Task: estimate the r2SCAN result for BaPt<sub>4</sub>As<sub>6</sub> (C2/c) (at 300 K).
Answer: phonon frequency below which 50% of the heat is carried 43 cm⁻¹ and phonon frequency below which 90% of the heat is carried 94 cm⁻¹